DFT results

Calculations on Ba2NbO2F4 (I4/mmm) with PBEsol yield a formation enthalpy of -3.4 eV atom⁻¹.